Simulation summary

Q: What does r²SCAN+rVV10 give for Bi₂Sn₃Se₆ (C2/m, monoclinic)?
A: The net spin moment is 0.00 Bohr magnetons per atom.

Task: estimate the r2SCAN result for Th₃Hf(CN₂)₂N₄ (C2, monoclinic).
Answer: net spin moment 0.00 Bohr magnetons per atom

Q: What does rev-vdW-DF2 give for PbBiO₂I (lead bismuth oxyiodide) (Cmcm, orthorhombic)?
A: The net spin moment is 0.00 Bohr magnetons per atom.

Q: What does r2SCAN give for Cs₂CuScBr₆ (Fm3̄m, cubic)?
A: The net spin moment is 0.00 Bohr magnetons per atom.